DFT results

compound  space group  method  result
tetragonal Sr₄PdPt intermetallic  P4/mmm  DFT-r2SCAN  single-crystal elastic constant C11 50.8 GPa; single-crystal elastic constant C12 39.3 GPa; single-crystal elastic constant C13 10.4 GPa; single-crystal elastic constant C33 78.8 GPa; single-crystal elastic constant C44 5.5 GPa; single-crystal elastic constant C66 34.5 GPa
monoclinic CuBS₂  P2₁  DFT-r2SCAN  single-crystal elastic constant C44 31.9 GPa; single-crystal elastic constant C55 24.8 GPa; single-crystal elastic constant C66 41.1 GPa; single-crystal elastic constant C15 -3.3 GPa; single-crystal elastic constant C25 8.0 GPa; single-crystal elastic constant C35 23.2 GPa
monoclinic dipotassium tungstate (K₂WO₄)  C2/m  DFT-r2SCAN  single-crystal elastic constant C11 63.0 GPa; single-crystal elastic constant C12 20.4 GPa; single-crystal elastic constant C13 21.4 GPa; single-crystal elastic constant C22 51.2 GPa; single-crystal elastic constant C23 14.4 GPa; single-crystal elastic constant C33 76.4 GPa
cubic perovskite barium ruthenate  -  DFT-r2SCAN  single-crystal elastic constant C11 314 GPa; single-crystal elastic constant C12 101 GPa; single-crystal elastic constant C44 93.7 GPa
orthorhombic Nb₃BAs  Cmcm  DFT-r2SCAN  single-crystal elastic constant C44 89.3 GPa; single-crystal elastic constant C55 123 GPa; single-crystal elastic constant C66 136 GPa
orthorhombic scandium tantalum carbide ScTa₃C₄  Cmmm  DFT-r2SCAN  single-crystal elastic constant C11 571 GPa; single-crystal elastic constant C12 124 GPa; single-crystal elastic constant C13 183 GPa; single-crystal elastic constant C22 651 GPa; single-crystal elastic constant C23 120 GPa; single-crystal elastic constant C33 585 GPa
triclinic calcium antimonide CaSb₃  P-1  r2SCAN+rVV10  single-crystal elastic constant C44 21.2 GPa; single-crystal elastic constant C55 21.6 GPa; single-crystal elastic constant C66 22.7 GPa; single-crystal elastic constant C14 5.1 GPa; single-crystal elastic constant C15 -6.8 GPa; single-crystal elastic constant C16 -5.4 GPa
monoclinic calcium scandium sulfide CaSc₅S₆  C2/m  DFT-r2SCAN  single-crystal elastic constant C11 171 GPa; single-crystal elastic constant C12 51.5 GPa; single-crystal elastic constant C13 68.4 GPa; single-crystal elastic constant C22 172 GPa; single-crystal elastic constant C23 72.0 GPa; single-crystal elastic constant C33 152 GPa